MgCaSrSbP (space group Cmc21, orthorhombic) by r2SCAN+rVV10 => bulk over shear modulus 1.67, longitudinal sound speed 4.75 km/s, transverse sound speed 2.74 km/s, mean sound speed 3.04 km/s, Debye temperature 297 K, minimum lattice thermal conductivity 0.61 W/(m K)
Ta3NbV4O20 (space group Pm) by r²SCAN => density 4.18 g/cm³